- IrCuSiS$_4$ [Imma]: DFT-r2SCAN rms displacement at 298 K (Si, a) 0.069 Å, rms displacement at 298 K (Si, b) 0.077 Å, rms displacement at 298 K (Si, c) 0.064 Å, rms displacement at 298 K (S, a) 0.066 Å, rms displacement at 298 K (S, b) 0.065 Å, rms displacement at 298 K (S, c) 0.064 Å
- HoNiBi [F-43m]: DFT-r2SCAN mean on site force constant (Ho) 131 N/m, mean on site force constant (Ni) 86 N/m, mean on site force constant (Bi) 140 N/m
- SrSn2O5 [Pbam]: DFT-r2SCAN density 6.02 g/cm³, energy above competing phases 17 meV/atom, cohesive energy 5.05 eV/atom
- NbCoRhIn intermetallic [F-43m]: DFT-r2SCAN volume 16 Å³/atom
- BeAg2SnTe3S [P1]: DFT-HSE06 mean distance from Te to its nearest neighbour 2.466 Å
- Cs4FeO3 [P-1], Al substituting for Fe, 1 in 4: DFT-HSE06 theoretical widest gap near the Fermi level 1.056 eV, theoretical gap between filled and empty levels 0.464 eV, largest spin moment on one atom 3.424 μB
- Ni$_2$CuAl intermetallic [Fm-3m]: DFT-PBEsol (remark: without LO-TO splitting) top optical phonon 331 cm-1
- cubic BAs(111)B covered by rhombohedral PtTe(0001): r²SCAN+rVV10 shortest distance across 2.12 Å, interface dipole -0.0998 eV
- Ho$_5$O$_{10}$Te$_2$Cl$_3$ [C2/m]: DFT-r2SCAN electron density of states mass 3.1 m_e, effective density of conduction states at 300 K 1.4e+20 per cm³, distance to the next conduction band 0.61 eV, hole mass 2.1 m_e, hole density of states mass 7.3 m_e, effective density of valence states at 300 K 5e+20 per cm³
- Cu2S [P43212], S vacancy: r²SCAN with HSE06 band edges unpaired electrons (charge 0) 0.00, unpaired electrons (charge -1) 1
- Hf$_3$Rh$_2$CuAl$_3$ intermetallic [P-62m]: DFT-r2SCAN resistivity times mean free path along worst axis 78.0 ×10⁻¹⁶ Ω m²
- SrCa$_2$Mg$_2$Ga$_2$ intermetallic [R-3m]: DFT-r2SCAN reflectance (450 nm) 53 %, reflectance (550 nm) 55 %, reflectance (633 nm) 57 %, reflectance (650 nm) 59 %